Computed values

ScNb2Rh9 (P4/mmm)
functional: DFT (r2SCAN)
density of states within about 0.4 eV of the Fermi level: 0.756 states/eV per atom